Simulation summary

compound & space group & case & theory & result \\
\hline
Ru3IrO8 & Immm & - & r2SCAN+DMFT at 600 K & magnetic-ion character at the poorer band edge in DMFT, set to 0 if gapless or if a wide band determines the gap 0.00 % \\
SrCa2LaLuFe2Nb2As2N6S & I4mm & double counting: fixed, bands: r2scan, kelvin: 600 & r2SCAN+DMFT at 600 K with a fixed double counting & magnetic-ion character at the poorer band edge in DMFT, set to 0 if gapless or if a wide band determines the gap 0.00 % \\
Co8NiPd & P4/m & double counting: fixed, bands: pbesol, kelvin: 600 & PBEsol+DMFT at 600 K with a fixed double counting & magnetic-ion character at the poorer band edge in DMFT, set to 0 if gapless or if a wide band determines the gap 0.00 %; average long-lived magnetic moment of the Co atoms from DMFT 1.25 μB \\
MnIr4 & I4/m & double counting: fixed, kelvin: 600 & r2SCAN+DMFT at 600 K with a fixed double counting & magnetic-ion character at the poorer band edge in DMFT, set to 0 if gapless or if a wide band determines the gap 0.00 % \\
Y3ThFe6Rh2Ge8 & Cm & double counting: fixed, bands: r2scan, kelvin: 600 & r2SCAN+DMFT at 600 K with a fixed double counting & magnetic-ion character at the poorer band edge in DMFT, set to 0 if gapless or if a wide band determines the gap 0.00 % \\
Zr2Nb2Mn6ZnGa & P-3m1 & double counting: fixed, bands: r2scan, kelvin: 600 & r2SCAN+DMFT at 600 K with a fixed double counting & magnetic-ion character at the poorer band edge in DMFT, set to 0 if gapless or if a wide band determines the gap 0.00 % \\
CoPd2TlH & Pmmm & double counting: fixed, bands: r2scan, kelvin: 600 & r2SCAN+DMFT at 600 K with a fixed double counting & magnetic-ion character at the poorer band edge in DMFT, set to 0 if gapless or if a wide band determines the gap 0.00 % \\
Fe3Cd2 & R-3m & u: 6.5, double counting: fixed, bands: pbesol, kelvin: 600 & PBEsol+DMFT at 600 K with U = 6.5 eV and a fixed double counting & magnetic-ion character at the poorer band edge in DMFT, set to 0 if gapless or if a wide band determines the gap 0.00 % \\
Ba2CaOsO6 & Fm-3m & u: 7.5, double counting: following, kelvin: 600 & r2SCAN+DMFT at 600 K with U = 7.5 eV & magnetic-ion character at the poorer band edge in DMFT, set to 0 if gapless or if a wide band determines the gap 0.00 % \\
SrReO4 & Pbcn & double counting: following, bands: r2scan, kelvin: 600 & r2SCAN+DMFT at 600 K & magnetic-ion character at the poorer band edge in DMFT, set to 0 if gapless or if a wide band determines the gap 65 % \\
TiNbMn4SnSb & P4/mmm & double counting: fixed, bands: r2scan, kelvin: 600 & r2SCAN+DMFT at 600 K with a fixed double counting & magnetic-ion character at the poorer band edge in DMFT, set to 0 if gapless or if a wide band determines the gap 0.00 % \\
Ti4CO5 & C2/m & - & PBEsol+DMFT at 600 K & magnetic-ion character at the poorer band edge in DMFT, set to 0 if gapless or if a wide band determines the gap 0.00 % \\
Cr3NbS8 & R-3m & - & PBEsol+DMFT at 600 K with a fixed double counting & magnetic-ion character at the poorer band edge in DMFT, set to 0 if gapless or if a wide band determines the gap 0.00 % \\
FeGa2Se4 & P-42m & double counting: following, bands: r2scan, kelvin: 600 & r2SCAN+DMFT at 600 K & magnetic-ion character at the poorer band edge in DMFT, set to 0 if gapless or if a wide band determines the gap 0.00 % \\
TiVN2 & P2/c & double counting: following, kelvin: 600 & PBEsol+DMFT at 600 K & magnetic-ion character at the poorer band edge in DMFT, set to 0 if gapless or if a wide band determines the gap 0.00 % \\
Fe2CuSn2 & Pmma & - & PBEsol+DMFT at 600 K with a fixed double counting & magnetic-ion character at the poorer band edge in DMFT, set to 0 if gapless or if a wide band determines the gap 0.00 % \\